Calculations on CaCu2Sn2 in Cmcm with revTPSS (remark: doubtful: it includes the strain energy of another functional's geometry) yield an energy relative to the C2/m phase of 51.94 meV per atom.